Simulation summary

- cubic ordered CdTe0.25S0.75 in #215: SCAN+rVV10 mean atomic volume 27 Å³ per atom